Simulation summary

Q: What does DFT (r2SCAN) give for orthorhombic MgNi₂ (Pnma)?
A: The volume of the unit cell (12 atoms) is 147.9 Å³ and the volume per atom is 12.33 Å³.

Q: What does PET-OMat-S+D3(BJ) (machine-learned potential) give for rhombohedral Y₂GaN₃ (R3)?
A: The cell volume (hexagonal axes, Z = 6) is 553.7 Å³ and the volume per atom is 15.38 Å³.

Task: estimate the OFR2 result for orthorhombic WRu₂Ir (Ama2).
Answer: unit-cell volume 225.0 Å³ and number of formula units Z 4

Task: estimate the HSE06+D3(BJ) result for monoclinic Bi₂Te₅ (C2/m).
Answer: unit-cell volume 455.4 Å³ and number of atoms in the cell 14